DFT results

Li2Si2O5 (P2/c) by PBEsol, quasi-harmonic to first order, at constant pressure -> molar heat capacity Cp at 300 K using the PBEsol functional 145.8 J/(mol K); vs experiment: Li2Si2O5 (phase not stated): heat capacity 138.07 J/(mol K) (298.15 K)
Tm-Zn compound TmZn2 (Imma, no. 74) by PBEsol, quasi-harmonic to first order, at constant pressure, with the electrons' part, if any -> molar heat capacity Cp at 300 K using the PBEsol functional 75.3 J/(mol K)
Li5Pt6P6 (lithium platinum phosphide) (Im-3m, no. 229) by PBEsol, quasi-harmonic to first order, at constant pressure, with the electrons' part, if any -> molar heat capacity Cp at 300 K using the PBEsol functional 389 J/(mol K)
LaFePO (P4/nmm, no. 129) by PBEsol, quasi-harmonic to first order, at constant pressure -> molar heat capacity Cp at 300 K using the PBEsol functional 86.8 J/(mol K)
TmSb (Fm-3m) by PBEsol, quasi-harmonic to first order, at constant pressure -> molar heat capacity Cp at 300 K using the PBEsol functional 49.4 J/(mol K)
fluorite-type yttrium dihydride (YH2) by PBEsol, quasi-harmonic to first order, at constant pressure -> molar heat capacity Cp at 300 K using the PBEsol functional 34.5 J/(mol K); vs experiment: heat capacity 8.243 cal/(mol K) (298 K)
Pa-Re compound PaRe2 (I41/amd, no. 141) by PBEsol, quasi-harmonic to first order, at constant pressure -> molar heat capacity Cp at 300 K using the PBEsol functional 75.6 J/(mol K)
Ba-Pt-Sn compound BaPtSn3 (I4mm, no. 107) by PBEsol, quasi-harmonic to first order, at constant pressure, with the electrons' part, if any -> molar heat capacity Cp at 300 K using the PBEsol functional 125.5 J/(mol K)